First-principles data

β-sodium monouranate (space group Pbca) by r2SCAN shifted to the HSE06 gap + SOC -> refractive index at 589 nm (along a) 1.94, refractive index at 589 nm (along b) 1.93, refractive index at 589 nm (along c) 1.91
Sc2HfPd5 (space group Pbam) by r²SCAN -> resistivity times mean free path along worst axis 19.3 ×10⁻¹⁶ Ω m²
K2CP2 (space group I4/mmm) by HSE06 (remark: doubtful: it relaxed to a cell whose proportions differ from the given one's by over 8%) -> volume 40.2 Å³/atom
Fr2NaAmBr6 (space group Fm-3m) by r2SCAN+rVV10 -> energy above hull 0.0 meV/atom, density 5.38 g/cm³, formation energy with spin-orbit coupling -1.957 eV/atom
Al2B2NAs3 (space group Amm2) by HSE06 -> volume 15.3 Å³/atom
HfMo2Mn9 (space group Cm) by r²SCAN -> net spin moment (with spin-orbit coupling) 3.99 μB per formula unit
SrYCuTeS2 (space group Cmcm) by r2SCAN + SOC (remark: The undoped crystal's own electrons and holes change the coefficient by 10 μV/K or more up to 10¹⁸ per cm³ at 900 K, and the second set's often at heavier doping and lower temperature too. Those values hang on the gap, and on giving electrons and holes the same relaxation time. r2SCAN usually makes a gap too narrow. HSE06 gives these bands a gap of 1.42 eV) -> undoped Seebeck coefficient with scattering by density of states (600 K) -83 μV/K, undoped Seebeck coefficient with scattering by density of states (900 K) -41 μV/K
CsInNpCl6 (space group P312) by HSE06 -> calculated band gap 2.36 eV
Rh3IrGe4 (space group Pm) by r²SCAN -> calculated band gap 0.00 eV
Pd4PtIn (space group Cmmm) by r²SCAN -> electrons per atom (filled shells, In 5p) 2.0, band centre from the Fermi level (filled shells, In 5p) -4.02 eV
NiCr2Te6 (space group P-31m) by r2SCAN+rVV10 -> sizes of spin moments (with spin-orbit coupling, Ni) 0.20 μB, sizes of spin moments (with spin-orbit coupling, Cr) 3.04 μB
La2Rh4CoAs3 (space group P-4m2) by HSE06 (remark: doubtful: it includes the strain energy of another functional's geometry) -> formation energy -1.11 eV/atom
Pt8NiPd (space group P4/m), biaxially strained by -0.8% in the (001) plane by CHGNet 0.3.0 (machine-learned potential) -> energy relative to the unstrained cell 0.671 meV/atom, mean in-plane stress, positive in tension -0.802 GPa
Mg2Co3Ni (space group R-3m) by r²SCAN -> magnetic moment 0.87 μB/atom
Li3RhH4 (space group Cmcm) by r²SCAN -> electron density of states mass 0.72 m_e, effective density of conduction states at 300 K 1.5e+19 per cm³, distance to the next conduction band 0.32 eV, hole mass 0.45 m_e, hole density of states mass 5.2 m_e, effective density of valence states at 300 K 2.9e+20 per cm³
amorphous Si48C24B17N11 at 2.721 g/cm³ by r2SCAN+rVV10 (remark: a learned potential made the glass; this method failed its lab check; its conductivities tend to be low) -> Allen-Feldman thermal conductivity (600 K) 1.23 W/(m K)
Ag0.875Cu0.125InSe2 (space group I-42d), configurationally random alloy by HSE06 -> calculated band gap with spin-orbit coupling 0.85 eV, calculated gap bowing 0.18 eV
LiMg3Pd2AgSn3 (space group P3m1) by r2SCAN+rVV10 -> shear modulus 34 GPa, Young's modulus 89 GPa
ScNiC2 (space group Amm2) by r²SCAN -> calculated band gap 0.00 eV
Cs6Pb5InBr18 (space group P-1) by HSEsol -> calculated band gap 1.10 eV
hexagonal Pd2Ge (space group P-62m) by r²SCAN -> thermal pressure at 300 K (a) 7.6 MPa/K, thermal pressure at 300 K (b) 7.6 MPa/K, thermal pressure at 300 K (c) 6.6 MPa/K
chalcopyrite cadmium tin arsenide (space group I-42d) by r2SCAN+rVV10 -> transmittance of daylight through a film 10 nm thick 36 %, plasmonic quality −ε1/ε2 at 633 nm 0.00, reflectance at 633 nm 43 %, contrast of the reflectance between polarisations at 633 nm 1 points, redness a* less yellowness b* -0.7
SrAuZn2Ge (space group I4mm) by PBEsol -> lowest optical phonon at the zone centre (negative if imaginary) 65.80 cm⁻¹, resistivity from phonons at 300 K (in the basal plane) 16.38 μΩ cm, resistivity from phonons at 300 K (along c) 9.325 μΩ cm, electron-phonon coupling constant λ 0.336, electrons' mean free path at 300 K 11.93 nm
Sr2IrSn8 (space group P4/mmm) by r²SCAN -> calculated band gap with spin-orbit coupling 0.00 eV